DFT results

| compound | symmetry | system | theory | result |
|---|---|---|---|---|
| Sr3SiP4 | Pnma | - | r2SCAN | elastic stiffness C11 89.1 GPa; elastic stiffness C12 36.6 GPa; elastic stiffness C13 14.1 GPa; elastic stiffness C22 106 GPa; elastic stiffness C23 27.8 GPa; elastic stiffness C33 89.5 GPa |
| Ni₄LaSr | #216 | - | PBEsol+DMFT | largest long-lived d-shell local moment in the paramagnetic state 0.089 μ_B; largest instantaneous d-shell magnetic moment 0.985 μ_B; quasiparticle mass renormalisation 1.468 |
| Ru₂Tl₂O₇ | #227 | - | Meep, on r2SCAN with the gap of HSE06 | wire-grid extinction ratio (ER) at λ = 365 nm 18.8 dB; wire-grid polarizer transmittance at 365 nm 68 % |
| InZr₃C₂ MAX phase | - | - | r2SCAN | total magnetic moment per atom 0.00 μ_B/atom |
| PbMn₃P₃O₁₂ | #74 | - | r2SCAN+U | elastic stiffness C44 36.5 GPa; elastic stiffness C55 49.6 GPa; elastic stiffness C66 45.5 GPa |
| CeCaTlBr₆ | #163 | - | r2SCAN+U shifted to the HSE06 gap | lowest photon energy with direct absorption coefficient α_dir ≥ 1 μm⁻¹ 5.77 eV; calculated offset of the absorption onset above the band gap 1.25 eV; lowest photon energy with direct absorption coefficient α_dir ≥ 10 μm⁻¹ 7.00 eV; α at 589 nm (direct transitions only) 0.00 per μm; photovoltaic efficiency limit of a 0.5 μm film from direct optical transitions 0.0 % |
| diamond cubic elemental silicon | #227 | defect pair of a H interstitial defect and a Zn substitutional (Hᵢ–Zn_Si) | HSE06 | binding energy (Zn_Si⁻ + Hᵢ⁺ -> (Zn_Si–Hᵢ)⁰, energy released on pairing) 1.42 eV; binding energy (Zn_Si²⁻ + Hᵢ⁺ -> (Zn_Si–Hᵢ)⁻, energy released on pairing) 1.79 eV |
| Ga₂Ti₂La | #139 | in the unit cell of LaSc₂Ga₂ | PBEsol+SOC | total magnetic moment per atom 0.39 μ_B/atom |